DFT results

At the r²SCAN+rVV10 level, Ni<sub>2</sub>SbTe [#164] shows an energy above hull of 95 meV/atom, a cohesive energy of 3.94 eV/atom, a states at Fermi level of 0.58 per eV per atom, an unenhanced Sommerfeld coefficient of 5.48 mJ/(mol K²), a density of 8.03 g/cm³ and a formation energy with spin-orbit coupling of -0.152 eV/atom.
At the r²SCAN+rVV10 level, TlRb<sub>2</sub>CsCl<sub>4</sub> [#10] shows a vibrational entropy (50 K) of 95.2 J/(mol K), a vibrational entropy (100 K) of 199.2 J/(mol K), a vibrational entropy (200 K) of 326.4 J/(mol K), a vibrational entropy (298 K) of 404.0 J/(mol K), a vibrational entropy (600 K) of 542.4 J/(mol K) and a vibrational entropy (1000 K) of 644.0 J/(mol K).
According to PBEsol+DMFT, the (11-20) surface of SnNiSb<sub>2</sub> [#156] (6.1 Å film) has an electronic heat capacity coefficient γ of 9.600 mJ/(mol K²).
According to r2SCAN, Ir<sub>2</sub>Nb<sub>5</sub>Ti [#115] has an energy above hull of 0.0 meV/atom, a cohesive energy of 6.92 eV/atom, a states at Fermi level of 0.54 per eV per atom, an unenhanced Sommerfeld coefficient of 10.08 mJ/(mol K²), a density of 11.08 g/cm³ and a formation energy with spin-orbit coupling of -0.541 eV/atom.
According to r2SCAN, Al<sub>2</sub>Ni<sub>4</sub>TiSc [#123] has an energy above hull of 0.0 meV/atom, a cohesive energy of 4.95 eV/atom, a states at Fermi level of 0.62 per eV per atom, an unenhanced Sommerfeld coefficient of 11.68 mJ/(mol K²) and a density of 6.08 g/cm³.
According to r2SCAN, Pu<sub>2</sub>C<sub>3</sub>N<sub>6</sub> [#12] has an isochoric heat capacity (50 K) of 41 J/(mol K), an isochoric heat capacity (100 K) of 94 J/(mol K), an isochoric heat capacity (200 K) of 154 J/(mol K), an isochoric heat capacity (298 K) of 185 J/(mol K), an isochoric heat capacity (600 K) of 228 J/(mol K) and an isochoric heat capacity (1000 K) of 251 J/(mol K).
According to r2SCAN, GaIn<sub>2</sub>Ag [#38] has an energy above hull of 75 meV/atom, a cohesive energy of 2.60 eV/atom, a states at Fermi level of 0.37 per eV per atom, an unenhanced Sommerfeld coefficient of 3.48 mJ/(mol K²) and a density of 7.69 g/cm³.
At the r2SCAN level, LaB<sub>2</sub>O<sub>4</sub>F [#61] shows a vibrational entropy (50 K) of 11.2 J/(mol K), a vibrational entropy (100 K) of 40.0 J/(mol K), a vibrational entropy (200 K) of 96.0 J/(mol K), a vibrational entropy (298 K) of 141.6 J/(mol K), a vibrational entropy (600 K) of 244.8 J/(mol K) and a vibrational entropy (1000 K) of 335.2 J/(mol K).
At the r2SCAN level, YRuCuGe2 [I-4m2] shows an energy above hull of 95 meV/atom, a cohesive energy of 4.95 eV/atom, a states at Fermi level of 0.50 per eV per atom, an unenhanced Sommerfeld coefficient of 5.85 mJ/(mol K²) and a density of 7.73 g/cm³.
At the r2SCAN level, V3Pd2Pt3 [Immm] shows an energy above hull of 57 meV/atom, a cohesive energy of 5.39 eV/atom, a states at Fermi level of 0.90 per eV per atom, an unenhanced Sommerfeld coefficient of 17.04 mJ/(mol K²), a density of 13.52 g/cm³ and a formation energy with spin-orbit coupling of -0.479 eV/atom.
At the PET-OMAD-S (machine-learned potential) level, TlYS<sub>2</sub> [#12] shows a mean linear thermal expansion coefficient at 300 K of 21.56 10⁻⁶/K, a mean Grüneisen parameter at 300 K of 2.062, a heat capacity at constant pressure at 300 K of 98.36 J/(mol K) and an entropy at 298.15 K of 158.52 J/(mol K).
At the r2SCAN level, CrZnAl2 [I4/mmm] shows an energy above hull of 64 meV/atom, a cohesive energy of 3.13 eV/atom, a states at Fermi level of 0.38 per eV per atom, an unenhanced Sommerfeld coefficient of 3.60 mJ/(mol K²) and a density of 4.87 g/cm³.
According to r2SCAN, Y<sub>4</sub>BSe<sub>3</sub> [#65] has an energy above hull of 12 meV/atom, a cohesive energy of 5.49 eV/atom, a states at Fermi level of 0.25 per eV per atom, an unenhanced Sommerfeld coefficient of 4.72 mJ/(mol K²) and a density of 5.42 g/cm³.
According to PBEsol+DMFT, RuPt<sub>5</sub> [#65] has an electronic heat capacity coefficient γ of 27.444 mJ/(mol K²).
At the r2SCAN level, SrScZn17 [R3m] shows an energy above hull of 50 meV/atom, a cohesive energy of 1.81 eV/atom, a states at Fermi level of 0.25 per eV per atom, an unenhanced Sommerfeld coefficient of 11.0 mJ/(mol K²) and a density of 6.95 g/cm³.
At the r2SCAN level, CuCoZr<sub>4</sub>As<sub>2</sub> [#6] shows an energy above hull of 29 meV/atom, a cohesive energy of 5.46 eV/atom, a states at Fermi level of 0.59 per eV per atom, an unenhanced Sommerfeld coefficient of 11.20 mJ/(mol K²) and a density of 7.40 g/cm³.
According to r²SCAN+rVV10, ScLa<sub>2</sub>CaTe<sub>4</sub> [#10] has an energy above hull of 63 meV/atom, a cohesive energy of 4.79 eV/atom, a states at Fermi level of 0.59 per eV per atom, an unenhanced Sommerfeld coefficient of 11.20 mJ/(mol K²), a density of 5.88 g/cm³ and a formation energy with spin-orbit coupling of -1.673 eV/atom.
At the r2SCAN level, RuIr6Ga [P4/mmm] shows an energy above hull of 32 meV/atom, a cohesive energy of 6.60 eV/atom, a states at Fermi level of 0.56 per eV per atom, an unenhanced Sommerfeld coefficient of 10.56 mJ/(mol K²), a density of 19.48 g/cm³ and a formation energy with spin-orbit coupling of -0.108 eV/atom.
At the r2SCAN level, Ni<sub>7</sub>Ca<sub>3</sub>B<sub>2</sub> [#166] shows a vibrational entropy (50 K) of 16 J/(mol K), a vibrational entropy (100 K) of 80 J/(mol K), a vibrational entropy (200 K) of 212 J/(mol K), a vibrational entropy (298 K) of 311 J/(mol K), a vibrational entropy (600 K) of 505 J/(mol K) and a vibrational entropy (1000 K) of 654 J/(mol K).
According to r2SCAN, NbRhSi [Pnma] has an isochoric heat capacity (50 K) of 10.8 J/(mol K), an isochoric heat capacity (100 K) of 33.9 J/(mol K), an isochoric heat capacity (200 K) of 57.6 J/(mol K), an isochoric heat capacity (298 K) of 66.0 J/(mol K), an isochoric heat capacity (600 K) of 72.3 J/(mol K) and an isochoric heat capacity (1000 K) of 73.8 J/(mol K).
According to r²SCAN+rVV10, Rb2Cd3SnP4 [Cm] has an energy above hull of 1 meV/atom, a cohesive energy of 2.69 eV/atom, a states at Fermi level of 0.04 per eV per atom, an unenhanced Sommerfeld coefficient of 0.9 mJ/(mol K²), a density of 4.65 g/cm³ and a formation energy with spin-orbit coupling of -0.359 eV/atom.
According to r2SCAN, Sc3P2S [P-3m1] has an energy above hull of 11 meV/atom, a cohesive energy of 5.52 eV/atom, a states at Fermi level of 0.25 per eV per atom, an unenhanced Sommerfeld coefficient of 3.48 mJ/(mol K²) and a density of 3.43 g/cm³.
According to r2SCAN, Ta3Ru5 [Cmmm] has an energy above hull of 39 meV/atom, a cohesive energy of 7.28 eV/atom, a states at Fermi level of 0.57 per eV per atom, an unenhanced Sommerfeld coefficient of 10.80 mJ/(mol K²), a density of 14.34 g/cm³ and a formation energy with spin-orbit coupling of -0.368 eV/atom.
At the r²SCAN+rVV10 level, In<sub>4</sub>AgSbSe<sub>8</sub> [#160] shows an energy above hull of 25 meV/atom, a cohesive energy of 3.26 eV/atom, a states at Fermi level of 0.08 per eV per atom, an unenhanced Sommerfeld coefficient of 2.7 mJ/(mol K²), a density of 5.85 g/cm³ and a formation energy with spin-orbit coupling of -0.532 eV/atom.
At the PBEsol+DMFT level, PdRuCr<sub>6</sub> [#200] shows an electronic heat capacity coefficient γ of 30.416 mJ/(mol K²).
At the r2SCAN level, Ca<sub>2</sub>SrSb<sub>2</sub> [#164] shows a lowest optical phonon at the zone centre (negative if imaginary) of 74.94 cm⁻¹, a mean linear thermal expansion coefficient at 300 K of 13.12 10⁻⁶/K, a mean Grüneisen parameter at 300 K of 1.151, a heat capacity at constant pressure at 300 K of 122.30 J/(mol K) and an entropy at 298.15 K of 206.65 J/(mol K).
At the r2SCAN level, Zn<sub>4</sub>Pd<sub>5</sub>Mn [#123] shows an energy above hull of 2 meV/atom, a cohesive energy of 3.54 eV/atom, a states at Fermi level of 0.23 per eV per atom, an unenhanced Sommerfeld coefficient of 5.4 mJ/(mol K²) and a density of 9.99 g/cm³.
At the r2SCAN level, Al<sub>3</sub>Pd<sub>2</sub>Ac [#191] shows an energy above hull of 0.0 meV/atom, a cohesive energy of 4.57 eV/atom, a states at Fermi level of 0.42 per eV per atom, an unenhanced Sommerfeld coefficient of 5.94 mJ/(mol K²), a density of 7.43 g/cm³ and a formation energy with spin-orbit coupling of -0.819 eV/atom.
At the r2SCAN level, Pt<sub>2</sub>SrSi [#180] shows an energy above hull of 0.0 meV/atom, a cohesive energy of 5.51 eV/atom, a states at Fermi level of 0.35 per eV per atom, an unenhanced Sommerfeld coefficient of 3.32 mJ/(mol K²), a density of 10.36 g/cm³ and a formation energy with spin-orbit coupling of -1.026 eV/atom.
At the r2SCAN level, InAu<sub>4</sub>Hf [#12] shows an energy above hull of 9 meV/atom, a cohesive energy of 4.16 eV/atom, a states at Fermi level of 0.18 per eV per atom, an unenhanced Sommerfeld coefficient of 2.52 mJ/(mol K²), a density of 15.97 g/cm³ and a formation energy with spin-orbit coupling of -0.440 eV/atom.
According to r2SCAN, ThSm<sub>2</sub>S<sub>5</sub> [#62] has an isochoric heat capacity (50 K) of 55.2 J/(mol K), an isochoric heat capacity (100 K) of 118.4 J/(mol K), an isochoric heat capacity (200 K) of 170.4 J/(mol K), an isochoric heat capacity (298 K) of 184.8 J/(mol K), an isochoric heat capacity (600 K) of 196.0 J/(mol K) and an isochoric heat capacity (1000 K) of 198.4 J/(mol K).
At the r2SCAN level, In<sub>2</sub>Pd<sub>4</sub>Sc<sub>3</sub> [#164] shows an energy above hull of 61 meV/atom, a cohesive energy of 4.51 eV/atom, a states at Fermi level of 0.61 per eV per atom, an unenhanced Sommerfeld coefficient of 12.87 mJ/(mol K²) and a density of 8.09 g/cm³.